GaAl3N4 (space group P-43m) | revTPSS | cell volume V: 86.12 Å³ | number of formula units Z: 1
O2 Sr1 (space group P$\bar{6}$m2) | DFT (r2SCAN) | cell volume V (Z = 1): 49.56 Å³
Al1 Cu3 (space group I4/mmm) | DFT (PBEsol) | cell volume V (Z = 2): 95.61 Å³
Sr4CaCdPNBi2 (space group P4mm) | DFT (PBEsol) | cell volume V: 295.0 Å³ | number of formula units Z: 1
Sb4Se4TeS (space group P2/m) | r2SCAN+D3(BJ) | cell volume V (10 atoms): 275.1 Å³
Co1 Ge1 Sn1 (space group F$\bar{4}$3m) | DFT-LDA | cell volume V: 196.6 Å³ | number of atoms in the cell: 12
melilite-type Y$_{2}$Be$_{2}$SiO$_{7}$ | DFT (r2SCAN) | cell volume V: 252.2 Å³ | number of atoms in the cell: 24
Cl6 K1 Np1 V1 (space group P$\bar{3}$1c) | r2SCAN+U | cell volume V: 549.7 Å³ | number of atoms in the cell: 18 | volume per atom: 30.54 Å³
Li3 Sb1 Se4 (space group P$\bar{4}$3m) | PET-OMat-S (machine-learned potential) | cell volume V: 262.3 Å³ | number of formula units Z: 1
B2 Eu1 O4 (space group R$\bar{3}$) | DFT (r2SCAN) | cell volume V (hexagonal axes, 63 atoms): 775.5 Å³
CaGd4Y11Ru4I20 (space group P1) | DFT (r2SCAN) | cell volume V (40 atoms): 1410 Å³
Ge5 La8 Se1 (space group I$\bar{4}$) | DFT (r2SCAN) | cell volume V: 815.1 Å³ | number of formula units Z: 2
Y2MnCrO6 (space group P21/c) | r2SCAN+U | cell volume V (20 atoms): 222.8 Å³ | volume per atom: 11.14 Å³
Pb5 S1 Se2 Te2 (space group R3m) | DFT (PBEsol) | cell volume V (hexagonal axes): 891.3 Å³ | number of formula units Z: 3
Ag2 B1 Ga1 Se4 (space group P1) | r2SCAN+rVV10 | cell volume V: 171.6 Å³ | number of atoms in the cell: 8 | volume per atom: 21.45 Å³
Al2 Ga2 In1 N5 (space group I4mm) | hybrid DFT (HSE06) | cell volume V: 193.5 Å³ | number of atoms in the cell: 20
In2 Pd1 (space group I4/mcm) | BEEF-vdW | cell volume V (Z = 4): 262.3 Å³
Ge1 O6 Si2 (space group C2) | rigid-ion Morse (force field) | cell volume V (18 atoms): 247.4 Å³
CsBaLa3Sb2TeSeS (space group R3m) | hybrid DFT (HSE06) | cell volume V (hexagonal axes, Z = 3): 1105 Å³
As1 B1 In1 P1 (space group Pmm2) | DFT (r2SCAN) | cell volume V: 76.13 Å³ | number of atoms in the cell: 4
La1 Na1 O6 Ru1 Ta1 (space group F$\bar{4}$3m) | DFT (PBEsol) | cell volume V (Z = 4): 485.0 Å³ | volume per atom: 12.13 Å³
Mo2 Ta1 (space group Fd$\bar{3}$m) | DFT (PBEsol) | cell volume V: 399.0 Å³ | number of atoms in the cell: 24 | volume per atom: 16.62 Å³
O6 Rb1 Sb1 W1 (space group Ima2) | DFT (r2SCAN) | cell volume V: 545.8 Å³ | number of atoms in the cell: 36 | volume per atom: 15.16 Å³
Al2 As2 Ga1 P1 (space group Immm) | PET-OMAD-S (machine-learned potential) | cell volume V: 210.3 Å³ | number of atoms in the cell: 12